Calculated properties

## CaCo₂(P₂O₇)₂ in P1
r²SCAN+U shifted to the HSE06 gap results
long-wavelength limit of the optical refractive index n∞: 1.86
optical dielectric constant: 3.46
refractive index at 589 nm: 2.02
long-wavelength refractive-index anisotropy: 0.205
Δn(589 nm): 0.367
optical absorption edge at 1 μm⁻¹ (direct transitions only): 2.51 eV

## Nb4RhPt3 in P4/mmm
DFT-r2SCAN results
plasma frequency ωp: 6.05 eV
root mean square (RMS) electron velocity on the Fermi surface: 5.82 ×10⁵ m/s
ρλ: 8.35 ×10⁻¹⁶ Ω m²
lowest free-carrier plasma energy: 4.54 eV
ωp,max: 6.68 eV
ρ × λ (best axis): 6.96 ×10⁻¹⁶ Ω m²

## Sr₂GaNbO₆ in C2/m
DFT-r2SCAN results
valence-band separation Ev1 − Ev2: 0.00 eV

## FePd₂Zn, (110) thin film, about 8 Å thick, with In for the outermost Zn
TM results
work function φ: 4.5 eV